Calculated properties

[r2SCAN meta-GGA] Sc2Rh4ZnGa (space group P4/mmm): F_vib(50 K) = 32 meV per atom, F_vib(100 K) = 29 meV per atom, F_vib(200 K) = 12 meV per atom, F_vib(298 K) = -16 meV per atom, F_vib(600 K) = -145 meV per atom, F_vib(1000 K) = -374 meV per atom
[r2SCAN meta-GGA] ZrTi3N (space group Pm-3m): F_vib(50 K) = 47 meV per atom, F_vib(100 K) = 45 meV per atom, F_vib(200 K) = 33 meV per atom, F_vib(298 K) = 11 meV per atom, F_vib(600 K) = -95 meV per atom, F_vib(1000 K) = -293 meV per atom
[r2SCAN+rVV10] Rb4CdCl6 (space group R-3c, #167): F_vib(50 K) = 20 meV per atom, F_vib(100 K) = 13 meV per atom, F_vib(200 K) = -15 meV per atom, F_vib(298 K) = -55 meV per atom, F_vib(600 K) = -221 meV per atom, F_vib(1000 K) = -501 meV per atom
[r2SCAN+rVV10] Cs2P2S6 (space group Immm, #71): F_vib(50 K) = 42 meV per atom, F_vib(100 K) = 36 meV per atom, F_vib(200 K) = 15 meV per atom, F_vib(298 K) = -15 meV per atom, F_vib(600 K) = -149 meV per atom, F_vib(1000 K) = -383 meV per atom